Computed values

formula & symmetry & method & result \\
\hline
CaMgPd & P-62m, No. 189 & DFT (r2SCAN) & energy above hull 9 meV/atom; cohesive energy 3.22 eV/atom; states at Fermi level 0.35 per eV per atom; unenhanced Sommerfeld coefficient 2.46 mJ/(mol K²); density 4.24 g/cm³ \\
V4CuGaC2 & P-6m2 & DFT (r2SCAN) & energy above hull 78 meV/atom; cohesive energy 5.51 eV/atom; states at Fermi level 0.60 per eV per atom; unenhanced Sommerfeld coefficient 11.28 mJ/(mol K²); density 6.50 g/cm³ \\
KAcCu2Sb2 & P-3m1, No. 164 & r2SCAN+rVV10 & energy above hull 27 meV/atom; cohesive energy 3.76 eV/atom; states at Fermi level 0.17 per eV per atom; unenhanced Sommerfeld coefficient 2.40 mJ/(mol K²); density 6.37 g/cm³; formation energy with spin-orbit coupling -0.662 eV/atom \\
Y3In2Ga3O12 garnet & - & r2SCAN, quasi-harmonic to first order, at constant pressure, with the electrons' part, if any & heat capacity at constant pressure at 300 K by r2SCAN 392 J/(mol K) \\